trigonal Be1 Cd1 Pb2 Te4 (P3m1, #156)
functional: DFT-HSE06
cell volume V: 292.3 Å³
number of formula units Z: 1

Ti3NbIr4Co4 (Imm2)
functional: SevenNet-0 (machine-learned potential)
volume of the conventional unit cell: 323.7 Å³
number of formula units Z: 2

cubic Hf3 In1 N1 (Pm$\bar{3}$m, #221)
functional: MS-B86bl
conventional cell volume: 87.67 Å³
number of formula units Z: 1

tetragonal Ag1 Cd1 In1 Se3 (I$\bar{4}$2d, #122)
functional: r2SCAN+rVV10
unit-cell volume: 1337 Å³
number of formula units Z: 8

rhombohedral Al1 B1 (R3m, #160)
functional: DFT-r2SCAN
unit cell volume (hexagonal axes, Z = 6): 133.2 Å³

monoclinic Ge2 Sn1 Sr2 (P2/m, #10)
functional: vdW-DF3-opt2
volume of the unit cell: 137.9 Å³
number of atoms in the cell: 5

tetragonal Al1 V3 W2 (P4/mmm, #123)
functional: PET-OMat-S (machine-learned potential)
unit cell volume (6 atoms): 87.94 Å³

triclinic Cu1 F32 Sr3 Y8 (P1, #1)
functional: DFT-r2SCAN
cell volume (Z = 1): 576.8 Å³